Calculated properties

## AgCuGeSe3 in Cc, #9
r²SCAN + SOC results
remark: The undoped crystal's own electrons and holes change the coefficient by 10 μV/K or more up to 10¹⁹ per cm³ at 300 K, up to 10²⁰ at 600 K and up to 10²⁰ at 900 K, and the second set's often at heavier doping and lower temperature too. Those values, of which some even have their sign reversed, hang on the gap, and on giving electrons and holes the same relaxation time. r2SCAN usually makes a gap too narrow. HSE06 gives these bands a gap of 0.41 eV
undoped electrical conductivity over relaxation time along the third principal axis at 300 K: 0.27 ×10¹⁸ per Ω m s
undoped electrical conductivity over relaxation time along the third principal axis at 600 K: 1.3 ×10¹⁸ per Ω m s
undoped electrical conductivity over relaxation time along the third principal axis at 900 K: 2.5 ×10¹⁸ per Ω m s

## SrPdP in P213
r2SCAN results
ωp: 1.17 eV
square root of the mean-square Fermi velocity: 2.55 ×10⁵ m/s
interconnect figure of merit ρλ: 101 ×10⁻¹⁶ Ω m²

## PtNi5GeSi5 in Pm, neutral Ni vacancy (site 4 of 5), 24-atom cell, from the pure elements
r2SCAN results
formation energy: 1.46 eV

## Mg14NiMnO16 in P4/mmm, #123, at 300 K
r²SCAN+U results
upper cut-off frequency enclosing 50% of the integrated spectral thermal conductivity κ(ω) for 100 nm grains: 165 cm⁻¹
upper cut-off frequency enclosing 90% of the integrated spectral thermal conductivity κ(ω) for 100 nm grains: 372 cm⁻¹

## Sc2ZrB6 in P6/mmm, #191
r2SCAN results
incompressibility: 212 GPa

## RbLi3Hg4Br12 in R32, #155
r²SCAN+rVV10 results
Rb 4p electron count per atom (filled states): 6.0
mean energy of the filled rubidium 4p states measured from the valence band edge: -9.64 eV
Hg 5d electron count per atom (filled states): 10
mean energy of the filled mercury 5d states measured from the valence band edge: -5.84 eV
Br 4p electron count per atom (filled states): 5.6
mean energy of the filled bromine 4p states measured from the valence band edge: -1.48 eV

## Y2Fe3Sn5 in C2/m
r2SCAN results
Y 4d projected DOS at the Fermi level (states/eV per Y atom): 0.46
Fe 3d projected DOS at the Fermi level (states/eV per Fe atom): 0.67
Sn 5s projected DOS at the Fermi level (states/eV per Sn atom): 0.038
Sn 5p projected DOS at the Fermi level (states/eV per Sn atom): 0.17

## RhPd in P3m1, #156
rev-vdW-DF2 results
electronic density of states near the Fermi level (within about 0.2 eV): 1.772 states/eV per atom
avg. Fermi velocity vF: 2.691 10⁵ m/s

## Ni8Ga in I4/mmm, #139
r2SCAN results
modulus of rigidity (G): 95 GPa
modulus of elasticity: 248 GPa

## PtAg(10-11) surface in R-3m, #166, 9.6 Å film
TM results
WF: 4.76 eV

## gamma-CuBr in F-43m
a thermal average over PBEsol's bands (fitted to HSE06's, with spin-orbit coupling) results
m*h,cond (HSE06 bands): 1.151 mₑ

## gray As in R-3m, sheet, 2 layers
r²SCAN+D4 results
remark: doubtful
energy of cleavage: 0.34 J/m2

## TmMoO4Cl in C2/m, #12
r2SCAN results
shortest Mo–O bond length: 1.74 Å
shortest Tm–O bond length: 2.24 Å
shortest Tm–Cl bond length: 2.67 Å

## monoclinic Y2SiO5(10-1) deposited on orthorhombic Pb3O4(110)
r²SCAN+rVV10 with HSE06 band edges results
valence band offset Ev(Y2SiO5) − Ev(Pb3O4): -1.59 eV
conduction band offset Ec(Y2SiO5) − Ec(Pb3O4): 3.23 eV

## BeSiP2 in I-42d
r2SCAN results
remark: signs depend on the cell's orientation
second-order nonlinear coefficient d14: 20.1 pm/V

## bismuth oxyselenide (Bi2O2Se) in I4/mmm, #139
HSE06 results
lowest optical phonon frequency at Γ (imaginary shown as negative): 21.01 cm⁻¹

## Li4TbHo3Te8 in R-3m, #166
r²SCAN+rVV10 results
remark: 4f levels left out
convex hull distance ΔE_hull: 0.0 meV per atom
density: 6.28 g/cm^3
ΔHf (incl. SOC): -1.507 eV per atom

## silicon yttrium oxynitride glass (Y/(Si+Y) = 0.36, N/(N+O) = 0.4)
r2SCAN results
remark: a learned potential made the glass
energy of formation (E_form): -2.433 eV per atom

## NbPtAl in P63/mmc, #194
r2SCAN results
incompressibility: 198 GPa

## MnIr3 in C2/m, #12
r2SCAN results
V/N: 14.0 Å3/atom

## Sn in Fm-3m
PBEsol results
remark: doubtful: the k-mesh, or the interpolation on it, may be too coarse
density: 7.459 g/cm^3
mean nearest-neighbor separation: 3.343 Å
cell length a: 4.728 Å
minimum nearest-neighbour distance for Sn: 3.343 Å
measured: Sn (β (white, body-centred tetragonal), I41/amd): density = 7.29 g/cm³

## MgZn3O4 in Pmn21, #31, F_{O}, site 2a at 0 0.83 0.12
r²SCAN with HSE06 band edges results
ε(+/0) − Ev: 3.15 eV
Ec − ε(+/0): 0.06 eV

## Y2HfIr2In3 in Amm2, #38
r2SCAN results
Y 4d projected DOS at the Fermi level (states/eV per Y atom): 0.43
Hf 5d projected DOS at the Fermi level (states/eV per Hf atom): 0.47
Ir 5d projected DOS at the Fermi level (states/eV per Ir atom): 0.37
In 5s projected DOS at the Fermi level (states/eV per In atom): 0.039
In 5p projected DOS at the Fermi level (states/eV per In atom): 0.41

## orthorhombic OsP2(101) with a tetragonal Ta2B(001) overlayer
r²SCAN+rVV10 results
remark: this method failed a lab check: work of separation
work of separation: 5.58 J/m2